Calculated properties

With r2SCAN, we obtain for Hf₄N₅ (No. 87) a magnetic moment of 0.00 μB/formula unit.